First-principles data

We ran r2SCAN on CdRhCsH6 (space group P312) and found that its formation energy per atom is -0.23 eV per atom.
We ran HSE06 + spin-orbit coupling on CdHg2S3 (space group Cmc21) and found that its Seebeck coefficient along a at zero doping and T = 600 K is -658 μV K⁻¹, its Seebeck coefficient along a at zero doping and T = 900 K is -426 μV K⁻¹, its Seebeck tensor component S_bb at 600 K without doping is -654 μV K⁻¹, its Seebeck tensor component S_bb at 900 K without doping is -423 μV K⁻¹, its thermoelectric power of the undoped crystal parallel to the c axis at 600 K is -701 μV K⁻¹ and its thermoelectric power of the undoped crystal parallel to the c axis at 900 K is -449 μV K⁻¹.
When valence-band holes in Rb2TeI6 (space group Fm-3m) is calculated with HSE06 + spin-orbit coupling, the S (600 K, doping 1e+18 cm⁻³) is 711 μV K⁻¹, the S (600 K, doping 1e+19 cm⁻³) is 513 μV K⁻¹, the S (600 K, doping 1e+20 cm⁻³) is 315 μV K⁻¹ and the S (600 K, doping 1e+21 cm⁻³) is 121 μV K⁻¹.
We ran r2SCAN on Ga2MnSeS3 (space group P1) (absolute temperature 300 K) and found that its wavenumber below which modes carry 50% of the heat in a polycrystal with 100 nm grains is 54 cm⁻¹ and its wavenumber below which modes carry 90% of the heat in a polycrystal with 100 nm grains is 97 cm⁻¹.